Computed values

Formula  Symmetry  Theory  Remark  Result
BaCaZr2O6  P4/mmm  PBE  -  unit cell volume 146.7 Å³; number of formula units Z 1; volume per atom 14.67 Å³
tetragonal Ge2 N4 Si1  I-42d, no. 122  PBEsol  -  conventional cell volume 299.9 Å³; number of atoms in the cell 28
orthorhombic Fe1 Hf1 P1  Pnma, no. 62  PBEsol  -  volume of the conventional unit cell 158.8 Å³; number of formula units Z 4
trigonal Cd5 O6 Sn1  P31m, no. 157  PBEsol  -  volume of the unit cell 195.4 Å³; number of formula units Z 1
trigonal C1 Ga2 N1 Ti4  P-3m1, no. 164  r2SCAN  -  unit cell volume 106.1 Å³; number of formula units Z 1; volume per atom 13.26 Å³
InGaAl2S6  R3  MACE-MPA-0+D3(BJ) (machine-learned potential)  -  volume of the unit cell (hexagonal axes) 551.5 Å³; number of atoms in the cell 30
alabandite (manganese monosulfide)  -  PBE0  -  unit cell volume 141.1 Å³; number of atoms in the cell 8
orthorhombic ordered Si0.25Ge0.75  Cmcm, no. 63  SevenNet-0 (machine-learned potential)  -  unit cell volume (16 atoms) 361.5 Å³; volume per atom 22.59 Å³
cubic Co3 Fe1 Mn4  Im-3m, no. 229  HSE06  doubtful  conventional cell volume (16 atoms) 221.4 Å³; volume per atom 13.84 Å³
CdSnS2  P4/mmm  PET-OMAD-S (machine-learned potential)  -  unit cell volume 86.08 Å³; number of formula units Z 1
orthorhombic Au1 Fr1 O2  Cmcm, no. 63  r²SCAN+rVV10  -  unit cell volume (Z = 4) 399.4 Å³
rhombohedral Ga2 Pt2 Sc1 Zn2  R-3m, no. 166  r2SCAN  -  unit-cell volume (hexagonal axes, Z = 3) 341.5 Å³; volume per atom 16.26 Å³
tetragonal Cu2 Fe1 Ti2  I4/mmm, no. 139  PBEsol  -  unit cell volume (10 atoms) 127.7 Å³
rhombohedral C3 Li1 N15 Na8  R3m, no. 160  r2SCAN  -  unit cell volume (hexagonal axes, 81 atoms) 1101 Å³
tetragonal S2 Se1 Zn3  I-4m2, no. 119  BLYP+D3(BJ)  -  unit cell volume 251.8 Å³; number of atoms in the cell 12; volume per atom 20.99 Å³
monoclinic Ba1 O6 Ru1 Sr2  P2_1, no. 4  r2SCAN  -  cell volume V 301.6 Å³; number of formula units Z 2